Computed values

Crystal & Symmetry & Functional & Result \\
\hline
SrIn & Pmma & r2SCAN & E above hull 21 meV/atom; cohesive energy E$_{c}$ 2.64 eV/atom; total DOS at the Fermi energy 0.45 per eV per atom; bare linear specific-heat coefficient γ$_{b}$ 2.10 mJ/(mol K²); ρ$_{calc}$ 5.09 g/cm^3 \\
Sr3Au3Al & C2/m & r2SCAN & E above hull 29 meV/atom; cohesive energy E$_{c}$ 3.48 eV/atom; total DOS at the Fermi energy 0.61 per eV per atom; bare linear specific-heat coefficient γ$_{b}$ 10.01 mJ/(mol K²); ρ$_{calc}$ 7.60 g/cm^3; formation energy E$_{f}$ calculated with spin–orbit coupling (SOC) -0.745 eV/atom \\
Y$_{4}$Pt & I-42d & r2SCAN & E above hull 82 meV/atom; cohesive energy E$_{c}$ 4.96 eV/atom; total DOS at the Fermi energy 1.04 per eV per atom; bare linear specific-heat coefficient γ$_{b}$ 12.25 mJ/(mol K²); ρ$_{calc}$ 5.97 g/cm^3; formation energy E$_{f}$ calculated with spin–orbit coupling (SOC) -0.522 eV/atom \\
MoRuP & P-62m & r2SCAN & E above hull 43 meV/atom; cohesive energy E$_{c}$ 5.62 eV/atom; total DOS at the Fermi energy 0.63 per eV per atom; bare linear specific-heat coefficient γ$_{b}$ 4.44 mJ/(mol K²); ρ$_{calc}$ 9.32 g/cm^3 \\
FePt$_{4}$Au & P4/mmm & r2SCAN & E above hull 85 meV/atom; cohesive energy E$_{c}$ 5.26 eV/atom; total DOS at the Fermi energy 0.60 per eV per atom; bare linear specific-heat coefficient γ$_{b}$ 8.46 mJ/(mol K²); ρ$_{calc}$ 18.82 g/cm^3; formation energy E$_{f}$ calculated with spin–orbit coupling (SOC) -0.118 eV/atom \\
Pd$_{2}$CuGe & Cmcm & r2SCAN & E above hull 75 meV/atom; cohesive energy E$_{c}$ 4.31 eV/atom; total DOS at the Fermi energy 0.49 per eV per atom; bare linear specific-heat coefficient γ$_{b}$ 4.64 mJ/(mol K²); ρ$_{calc}$ 10.3 g/cm^3 \\
Li$_{2}$YbPuF$_{8}$ & I-4 & r2SCAN & E above hull 0.0 meV/atom; cohesive energy E$_{c}$ 5.13 eV/atom; total DOS at the Fermi energy 0.91 per eV per atom; bare linear specific-heat coefficient γ$_{b}$ 25.7 mJ/(mol K²); ρ$_{calc}$ 6.52 g/cm^3; formation energy E$_{f}$ calculated with spin–orbit coupling (SOC) -3.848 eV/atom \\
ZrIn$_{6}$ & Fm-3m & r2SCAN & E above hull 52 meV/atom; cohesive energy E$_{c}$ 3.04 eV/atom; total DOS at the Fermi energy 0.49 per eV per atom; bare linear specific-heat coefficient γ$_{b}$ 8.12 mJ/(mol K²); ρ$_{calc}$ 7.40 g/cm^3 \\
BiMgNi2O6 & R3 & r2SCAN+U & E above hull 31 meV/atom; total DOS at the Fermi energy 0.20 per eV per atom; bare linear specific-heat coefficient γ$_{b}$ 4.6 mJ/(mol K²); ρ$_{calc}$ 6.90 g/cm^3; formation energy E$_{f}$ calculated with spin–orbit coupling (SOC) -1.402 eV/atom \\
Ti$_{2}$MoB$_{6}$ & P6/mmm & r2SCAN & E above hull 32 meV/atom; cohesive energy E$_{c}$ 6.65 eV/atom; total DOS at the Fermi energy 0.30 per eV per atom; bare linear specific-heat coefficient γ$_{b}$ 6.48 mJ/(mol K²); ρ$_{calc}$ 5.55 g/cm^3 \\
La$_{2}$Rh$_{5}$Cu$_{2}$In & P4/mbm & r2SCAN & E above hull 66 meV/atom; cohesive energy E$_{c}$ 5.00 eV/atom; total DOS at the Fermi energy 0.77 per eV per atom; bare linear specific-heat coefficient γ$_{b}$ 18.1 mJ/(mol K²); ρ$_{calc}$ 9.88 g/cm^3 \\
La$_{8}$RuAu$_{5}$ & I-4 & r2SCAN & E above hull 56 meV/atom; cohesive energy E$_{c}$ 4.60 eV/atom; total DOS at the Fermi energy 1.08 per eV per atom; bare linear specific-heat coefficient γ$_{b}$ 35.7 mJ/(mol K²); ρ$_{calc}$ 9.03 g/cm^3; formation energy E$_{f}$ calculated with spin–orbit coupling (SOC) -0.703 eV/atom \\
Na$_{3}$CrZr$_{2}$S$_{6}$ & C2/m & r2SCAN & E above hull 35 meV/atom; cohesive energy E$_{c}$ 4.55 eV/atom; total DOS at the Fermi energy 0.27 per eV per atom; bare linear specific-heat coefficient γ$_{b}$ 7.7 mJ/(mol K²); ρ$_{calc}$ 3.48 g/cm^3 \\
CeAlCO & R-3m & r2SCAN & E above hull 73 meV/atom; cohesive energy E$_{c}$ 6.16 eV/atom; total DOS at the Fermi energy 0.35 per eV per atom; bare linear specific-heat coefficient γ$_{b}$ 3.28 mJ/(mol K²); ρ$_{calc}$ 5.56 g/cm^3 \\
ordered NbSe$_{0.5}$S$_{1.5}$ & R-3m & r2SCAN+rVV10 & E above hull 60 meV/atom; cohesive energy E$_{c}$ 5.37 eV/atom; total DOS at the Fermi energy 0.57 per eV per atom; bare linear specific-heat coefficient γ$_{b}$ 4.02 mJ/(mol K²); ρ$_{calc}$ 4.83 g/cm^3 \\
LaNiCu$_{2}$Ga & Imm2 & r2SCAN & E above hull 81 meV/atom; cohesive energy E$_{c}$ 4.14 eV/atom; total DOS at the Fermi energy 0.51 per eV per atom; bare linear specific-heat coefficient γ$_{b}$ 6.05 mJ/(mol K²); ρ$_{calc}$ 7.64 g/cm^3 \\
MgPdGa$_{4}$ & Cmcm & r2SCAN & E above hull 37 meV/atom; cohesive energy E$_{c}$ 3.14 eV/atom; total DOS at the Fermi energy 0.29 per eV per atom; bare linear specific-heat coefficient γ$_{b}$ 4.08 mJ/(mol K²); ρ$_{calc}$ 6.50 g/cm^3 \\
TaNiIrGa & I-4m2 & r2SCAN & E above hull 34 meV/atom; cohesive energy E$_{c}$ 6.15 eV/atom; total DOS at the Fermi energy 0.10 per eV per atom; bare linear specific-heat coefficient γ$_{b}$ 1.00 mJ/(mol K²); ρ$_{calc}$ 14.65 g/cm^3; formation energy E$_{f}$ calculated with spin–orbit coupling (SOC) -0.506 eV/atom \\
Ca2Pd4CuAs3 & P-4m2 & r2SCAN & E above hull 58 meV/atom; cohesive energy E$_{c}$ 4.03 eV/atom; total DOS at the Fermi energy 0.47 per eV per atom; bare linear specific-heat coefficient γ$_{b}$ 11.2 mJ/(mol K²); ρ$_{calc}$ 7.14 g/cm^3 \\
BiPa$_{3}$S$_{8}$ & R-3m & r2SCAN+rVV10 & E above hull 129 meV/atom; cohesive energy E$_{c}$ 5.44 eV/atom; total DOS at the Fermi energy 0.48 per eV per atom; bare linear specific-heat coefficient γ$_{b}$ 13.7 mJ/(mol K²); ρ$_{calc}$ 5.23 g/cm^3; formation energy E$_{f}$ calculated with spin–orbit coupling (SOC) -1.437 eV/atom \\
Zr$_{3}$SiO & Cmcm & r2SCAN & E above hull 18 meV/atom; cohesive energy E$_{c}$ 6.56 eV/atom; total DOS at the Fermi energy 0.32 per eV per atom; bare linear specific-heat coefficient γ$_{b}$ 3.80 mJ/(mol K²); ρ$_{calc}$ 6.40 g/cm^3 \\
RhAu$_{3}$Zn$_{7}$ & Cmcm & r2SCAN & E above hull 65 meV/atom; cohesive energy E$_{c}$ 2.58 eV/atom; total DOS at the Fermi energy 0.28 per eV per atom; bare linear specific-heat coefficient γ$_{b}$ 7.2 mJ/(mol K²); ρ$_{calc}$ 11.33 g/cm^3; formation energy E$_{f}$ calculated with spin–orbit coupling (SOC) -0.220 eV/atom \\
Y$_{4}$GeS$_{3}$ & I4/mmm & r2SCAN & E above hull 0.0 meV/atom; cohesive energy E$_{c}$ 5.69 eV/atom; total DOS at the Fermi energy 0.31 per eV per atom; bare linear specific-heat coefficient γ$_{b}$ 5.76 mJ/(mol K²); ρ$_{calc}$ 4.88 g/cm^3 \\
Na3Pu3SbSe8 & R-3m & r2SCAN+rVV10 & E above hull 22 meV/atom; cohesive energy E$_{c}$ 4.04 eV/atom; total DOS at the Fermi energy 0.72 per eV per atom; bare linear specific-heat coefficient γ$_{b}$ 25.6 mJ/(mol K²); ρ$_{calc}$ 6.29 g/cm^3; formation energy E$_{f}$ calculated with spin–orbit coupling (SOC) -1.444 eV/atom \\
Pd$_{2}$Au$_{2}$In$_{3}$ & Cmmm & r2SCAN & E above hull 75 meV/atom; cohesive energy E$_{c}$ 3.52 eV/atom; total DOS at the Fermi energy 0.32 per eV per atom; bare linear specific-heat coefficient γ$_{b}$ 5.32 mJ/(mol K²); ρ$_{calc}$ 12.15 g/cm^3; formation energy E$_{f}$ calculated with spin–orbit coupling (SOC) -0.343 eV/atom \\
Zr$_{2}$NiSi & Amm2 & r2SCAN & E above hull 57 meV/atom; cohesive energy E$_{c}$ 5.89 eV/atom; total DOS at the Fermi energy 1.00 per eV per atom; bare linear specific-heat coefficient γ$_{b}$ 9.40 mJ/(mol K²); ρ$_{calc}$ 6.40 g/cm^3 \\
MgAg$_{3}$Au$_{2}$ & R32 & r2SCAN & E above hull 34 meV/atom; cohesive energy E$_{c}$ 3.07 eV/atom; total DOS at the Fermi energy 0.27 per eV per atom; bare linear specific-heat coefficient γ$_{b}$ 3.84 mJ/(mol K²); ρ$_{calc}$ 11.82 g/cm^3; formation energy E$_{f}$ calculated with spin–orbit coupling (SOC) -0.212 eV/atom \\
LaFe2Ga8 & Pbam & r2SCAN & E above hull 14 meV/atom; cohesive energy E$_{c}$ 3.57 eV/atom; total DOS at the Fermi energy 0.21 per eV per atom; bare linear specific-heat coefficient γ$_{b}$ 5.5 mJ/(mol K²); ρ$_{calc}$ 7.34 g/cm^3 \\
BiFe$_{2}$OsO$_{8}$ & Cmmm & r2SCAN+U & E above hull 66 meV/atom; total DOS at the Fermi energy 0.14 per eV per atom; bare linear specific-heat coefficient γ$_{b}$ 4.0 mJ/(mol K²); ρ$_{calc}$ 7.70 g/cm^3; formation energy E$_{f}$ calculated with spin–orbit coupling (SOC) -1.346 eV/atom \\
ZrZn2In & P4/mmm & r2SCAN & E above hull 0.0 meV/atom; cohesive energy E$_{c}$ 3.12 eV/atom; total DOS at the Fermi energy 0.33 per eV per atom; bare linear specific-heat coefficient γ$_{b}$ 3.08 mJ/(mol K²); ρ$_{calc}$ 7.72 g/cm^3 \\
CaY5Te6 & C2/m & r2SCAN+rVV10 & E above hull 35 meV/atom; cohesive energy E$_{c}$ 4.85 eV/atom; total DOS at the Fermi energy 0.47 per eV per atom; bare linear specific-heat coefficient γ$_{b}$ 13.4 mJ/(mol K²); ρ$_{calc}$ 5.92 g/cm^3; formation energy E$_{f}$ calculated with spin–orbit coupling (SOC) -1.591 eV/atom \\
La5BiSe4 & Immm & r2SCAN+rVV10 & E above hull 28 meV/atom; cohesive energy E$_{c}$ 5.50 eV/atom; total DOS at the Fermi energy 0.56 per eV per atom; bare linear specific-heat coefficient γ$_{b}$ 13.3 mJ/(mol K²); ρ$_{calc}$ 6.80 g/cm^3; formation energy E$_{f}$ calculated with spin–orbit coupling (SOC) -2.050 eV/atom \\